{"compound": "GePtSe", "space_group": "Pca2_1", "system": "Vac_Pt, in the growth environment that most promotes this defect", "method": "r²SCAN with HSE06 band edges", "remark": "further charges may be stable", "E_f(q = -3, E_F = E_VBM) [eV]": 5.59, "E_f(q = -4, E_F = E_VBM) [eV]": 6.94}